Computed values

Q: What does HSE06 hybrid DFT give for C7H13NO2 (P-1)?
A: The calculated E_gap is 6.7 eV.

Task: estimate the HSEsol+SOC result for the (100) surface of Ga2BAs2Sb (Imm2) (5.8 Å film).
Answer: calculated E_gap 0.7 eV

Q: What does HSE06 hybrid DFT give for Fe2K4Cs2O5 (C2/m)?
A: The calculated E_gap is 2.9 eV.

Q: What does DSH give for CuPt-ordered In0.5Al0.5P (biaxial ε∥ = -1%, (0001) plane)?
A: The calculated E_gap is 2.0 eV.
As measured, In0.5Al0.5P (alloy, F-43m) has a smallest direct gap of 2.61 eV (film, 6e+17 carriers per cm³, p-type cladding layer in laser structure, photoreflectance).

Task: estimate the r2SCAN meta-GGA result for dehydrated K-natrolite (Al2K2Si3O10).
Answer: calculated E_gap 5.5 eV

Task: estimate the HSE06 hybrid DFT result for Ga2AuAgSe4 (I-4) (+1.5% uniaxial strain parallel to [100]).
Answer: calculated E_gap 0.8 eV

Q: What does mBJ give for SrHOF (P63mc) (shear strain of +1.5% between the [1-100] and [11-20] directions)?
A: The calculated E_gap is 8.0 eV.

Task: estimate the r2SCAN meta-GGA result for Os4FeWSc2B2 (P4/mbm).
Answer: calculated E_gap 0.0 eV